Computed values

We ran r2SCAN on InPF₆ (R3̄m) and found that its Fröhlich polaron constant α of conduction electrons is 10.3, its hole polaron coupling constant (Froehlich alpha) is 16.5 and its mean energy of the longitudinal polar phonons is 21 meV.

We ran r2SCAN on Sr3B2S6 (C2/c) (at 300 K) and found that its frequency ω at which the normalized cumulative κL of 100 nm grains reaches 50% is 57 cm⁻¹ and its frequency ω at which the normalized cumulative κL of 100 nm grains reaches 90% is 116 cm⁻¹.